First-principles data

formula; space group; functional; result
La2Zn3GaAl4; P-4m2; r²SCAN; "second-order elastic constant C11 137 GPa; second-order elastic constant C12 31.5 GPa; second-order elastic constant C13 61.2 GPa; second-order elastic constant C33 120 GPa; second-order elastic constant C44 52.5 GPa; second-order elastic constant C66 54.1 GPa"
orthorhombic Ba1 Mg4 Pd1; Pmma, orthorhombic; r²SCAN; "second-order elastic constant C11 50.4 GPa; second-order elastic constant C12 32.5 GPa; second-order elastic constant C13 21.2 GPa; second-order elastic constant C22 49.7 GPa; second-order elastic constant C23 22.1 GPa; second-order elastic constant C33 41.4 GPa"